First-principles data

Crystal, Space group, Functional, Remark, Total magnetic moment per formula unit [μB]
CsOPo2Ti2, P4/mmm, r2SCAN, -, 0.00
Co3Pd, Pm-3m, r2SCAN, -, 6.10
CoF4Li, Cmmm, MGGAC, not the ground state, 0.00
Mg3MnO4, C2/m, r2SCAN, -, 0.00
GeIrPd4Zn, P4/mmm, r2SCAN, the magnetic order is undecided, 1.34
NaAg(NO2)2 (silver sodium nitrite), Fdd2, r2SCAN, -, 0.00
Cl6CuFr2Mo, Fm-3m, r2SCAN+U+rVV10, -, 0.00
MgO6RuSr2, I4/m, PBE, -, 2.0
GaMo3N5, Cm, r2SCAN, the magnetic order is undecided, 0.51
I3NiRb, P63/mmc, PBEsol+U, other calculations of this phase find no net moment, 2.0
K2NpW3O12, R-3m, r2SCAN, -, 0.00
CuKSn3, I4mm, r2SCAN, -, 0.00
AlO8Ti3, P2/m, r2SCAN+U, the magnetic order is undecided, 0.52
Ho2O2Te (holmium oxytelluride), I4/mmm, r2SCAN, 4f moments left out, 0.00
CsRb2Cr3Se6, Cm, PBEsol+U, another spin order may be lower, 9.0
NiO(OH) (nickel oxyhydroxide), Cm, r2SCAN+U, -, 1.0
Cs2F6KMo, Fm-3m, mBEEF, -, 3.0
CsCuF6, R-3, r2SCAN, -, 0.00
Hg2SnBr6, P-1, r2SCAN+rVV10, -, 0.00
KLi4NaSb2, R-3m, r2SCAN+rVV10, -, 0.00
CoNiO10Zn8, Cm, PBE+U, another spin order may be lower, 1.0
Bi2MoO6, P21, r2SCAN+rVV10, -, 0.00
In3Pd2Y12, I4/mmm, r2SCAN, -, 1.61
IrLaS, P213, r2SCAN, -, 0.00